Crystal & Space group & Case & Functional & Remark & Result \\
\hline
orthorhombic PtNbSi & Pnma & - & PBEsol & - & DOS near EF (about ±0.4 eV) 0.577 states/eV per atom \\
monoclinic GaMgAs & C2 & - & r2SCAN & - & calculated V(∂Eg^dir/∂V) -5.39 eV; K 54.6 GPa \\
hexagonal TiAgS2 & P6_3/mmc & - & r2SCAN & - & DOS at EF 0.42 per eV per atom \\
TiCoNi2 & P4/mmm & - & r2SCAN & - & mean Ti Bader volume 8.8 Å³; mean Co Bader volume 12.2 Å³; mean Ni Bader volume 12.3 Å³ \\
rhombohedral LiH & R3m & - & HSE06 & - & calculated band-gap energy 4.29 eV \\
Ca2GaGeP & P21/m & - & HSE06 + spin-orbit coupling & - & thermopower S (undoped, T = 300 K) 198 μV K⁻¹; thermopower S (undoped, T = 600 K) 107 μV K⁻¹; thermopower S (undoped, T = 900 K) 79 μV K⁻¹ \\
rhombohedral Be3Ni4Si & R-3m & - & r2SCAN & - & unscreened plasma frequency 5.86 eV; rms band velocity at the Fermi level 4.85 ×10⁵ m/s; electrical resistivity times electron MFP 7.52 ×10⁻¹⁶ Ω m²; lowest plasma frequency ωp 5.36 eV; maximum Drude plasma frequency 6.10 eV; resistivity × MFP along the best axis 7.13 ×10⁻¹⁶ Ω m² \\
Li2CeMoF8 & P-1 & - & HSE06 & - & calculated Eg^dir 4.49 eV \\
triclinic Ti5Sr5O13 & P-1 & - & r²SCAN+U & - & calculated V(∂Eg^dir/∂V) -0.98 eV; d ln M/d ln V 0.18; K 131 GPa \\
cubic Fe3W & Fm-3m & - & HSE06 & - & calculated band-gap energy 0.00 eV \\
Mg3Au4Zn2 & C2/m & - & r2SCAN & - & compression modulus 90 GPa \\
triclinic ordered GeSe0.75S0.25 & P-1 & V_{S} center & r²SCAN+rVV10 with HSE06 band edges & - & photoluminescence linewidth at 300 K for recombination of a valence-band hole with the defect in charge state -1 0.33 eV \\
tetragonal La5CS4 & I4/m & - & r2SCAN & - & shear modulus 47.3 GPa; Young's modulus E 119 GPa; ν 0.26; mass density 5.58 g/cm3; K 84.1 GPa; AU 1.1 \\
hexagonal NiFeSb & P-62m & - & r2SCAN & not the ground state & DOS near EF (about ±0.4 eV) 0.599 states/eV per atom; spin polarization around the Fermi energy -30.52 %; largest normal-mode wavenumber at the simulation cell's Brillouin-zone center 318.9 cm^-1; highest spin moment of any atom 2.956 Bohr magnetons \\
orthorhombic AlBaH5 & Pna2_1 & - & r²SCAN shifted to the HSE06 gap & - & index of refraction along a at a wavelength of 589 nm 2.10; refractive index along the b axis at 589 nm 2.11; nc(589 nm) 2.11 \\
Mg3MoN3 & Cmcm & +0.8% biaxial strain in the (001) plane & r2SCAN & - & a-axis length 8.466 Å; b 8.750 Å; c 4.387 Å; mass density 4.310 g/cm3; ⟨dNN⟩ 2.033 Å; shortest Mg–neighbor distance in the first coordination shell 2.129 Å \\
tetragonal TbNaO2 & I4_1/amd & ε_biax = -1% in the (001) plane & HSE06 & - & total magnetic moment per atom 1.50 Bohr magnetons per atom \\
monoclinic Mg2SrBa2As4 & C2/m & - & PBEsol & - & polycrystalline transverse sound velocity 2.396 km s⁻¹; Debye temperature from elastic wave velocities 261.7 K \\
monoclinic GaFe3B & C2/m & - & r2SCAN & - & E_form -0.11 eV per atom \\
rhombohedral Ru3TiBa4O12 & R-3m & - & r2SCAN & - & hull distance 3 meV atom⁻¹; cohesive energy (E_coh) 5.69 eV per atom; mass density 6.71 g/cm3 \\
film of CuTe(001) on Gd3GaO6(110) & - & - & r²SCAN+rVV10 & - & minimum distance across the interface d_min 2.94 Å; interfacial dipole 0.23 eV \\
monoclinic ZnAg2F5 & Cc & - & r2SCAN & - & hull distance 39 meV atom⁻¹; cohesive energy (E_coh) 3.18 eV per atom; mass density 5.75 g/cm3 \\
cubic Ag3SO4F & P-43m & uniaxially strained by -2% along [110] & PBEsol & - & frequency of the lowest Γ-point optical mode (negative values denote imaginary frequencies) 26.09 cm^-1 \\
orthorhombic MoNbO4 & Cmmm & - & GW (G₀W₀@HSE06) & - & calculated band-gap energy 1.06 eV \\